Crystal & Symmetry & Theory & Remark & Result \\
\hline
hexagonal gallium nitride GaN & P63/mmc & DFT (PBEsol) & - & cell volume 38.56 Å³; number of formula units Z 2 \\
rhombohedral SrInGaSnO6 & R3 & r²SCAN+D3(BJ)-ATM & - & cell volume (hexagonal axes) 375.3 Å³; number of formula units Z 3; volume per atom 12.51 Å³ \\
monoclinic rubidium lithium uranium sulfide Rb2LiU2S6 & C2/m & r²SCAN+rVV10 & - & cell volume (22 atoms) 632.9 Å³; volume per atom 28.77 Å³ \\
tetragonal intermetallic V2MoPd & P4/mmm & vdW-DF2 & - & cell volume (Z = 1) 62.33 Å³ \\
hexagonal tantalum tungsten germanide TaWGe & P-62m & DFT (PBEsol) & - & cell volume (Z = 3) 141.5 Å³ \\
monoclinic beryllium fluoride BeF2 & C2/m & r²SCAN+rVV10 & - & cell volume 1084 Å³; number of formula units Z 24 \\
rhombohedral intermetallic BaIr & R-3m & AM05 & doubtful & cell volume (hexagonal axes) 441.0 Å³; number of formula units Z 6; volume per atom 36.75 Å³ \\
rhombohedral LaClBrI & R3m & r²SCAN+D3(BJ) & - & cell volume (hexagonal axes, Z = 3) 416.7 Å³; volume per atom 34.72 Å³ \\
orthorhombic Al5PAs2Sb2 & Imm2 & DFT (r2SCAN) & - & cell volume (20 atoms) 496.0 Å³ \\
cubic LiSbF6 & Fm-3m & DFT-LDA & - & cell volume (32 atoms) 443.3 Å³ \\
hexagonal yttrium lutetium oxide YLuO3 & P63/mmc & r²SCAN+rVV10 & - & cell volume (Z = 2) 146.0 Å³ \\
rhombohedral cesium tantalum fluoride CsTaF6 & R-3 & PBE0 & - & cell volume (hexagonal axes) 486.7 Å³; number of formula units Z 3; volume per atom 20.28 Å³ \\
tetragonal intermetallic RhLiPb4 & I422 & PET-OMAD-S (machine-learned potential) & - & cell volume 269.7 Å³; number of atoms in the cell 12 \\
cubic SrZrO3 & Pm-3m & DFT (r2SCAN) & - & cell volume 71.35 Å³; number of formula units Z 1; volume per atom 14.27 Å³ \\
rhombohedral Ge3Si4C7 & R3m & DFT (PBEsol) & - & cell volume (hexagonal axes, 42 atoms) 461.6 Å³ \\
TiTaB4 & P6/mmm & DFT (PBE) & - & cell volume 53.22 Å³; number of formula units Z 1 \\
AgHgSI & P212121 & r²SCAN+rVV10 & - & cell volume (16 atoms) 461.1 Å³ \\
Nb2SeS & Pmm2 & DFT (PBEsol) & - & cell volume (4 atoms) 65.27 Å³ \\
cubic intermetallic Ag3Pt & Pm-3m & DFT (PBEsol) & - & cell volume (4 atoms) 64.35 Å³ \\
tetragonal strontium hafnium oxide Sr4Hf3O10 & I4/mmm & DFT (PBEsol) & - & cell volume (34 atoms) 484.4 Å³; volume per atom 14.25 Å³ \\
hexagonal intermetallic CaPt3Ag2 & P6/mmm & DFT (r2SCAN) & - & cell volume (Z = 1) 113.9 Å³ \\
rhombohedral iron scandium oxide Fe3ScO6 & R-3 & hybrid DFT (HSE06) & - & cell volume (hexagonal axes, Z = 12) 1253 Å³ \\
tetragonal titanium ruthenium oxide TiRuO4 & I41md & r²SCAN+rVV10 & - & cell volume (Z = 4) 251.3 Å³; volume per atom 10.47 Å³ \\
monoclinic indium scandium nitride In5ScN6 & Cm & DFT (PBEsol) & - & cell volume 364.2 Å³; number of formula units Z 2; volume per atom 15.18 Å³ \\